Task: estimate the r²SCAN+rVV10, Reuss's bound at 300 K result for Ag2Sc3AsTe4 [R-3m].
Answer: Reuss bulk modulus at 300 K by r2SCAN with dispersion forces 56.4 GPa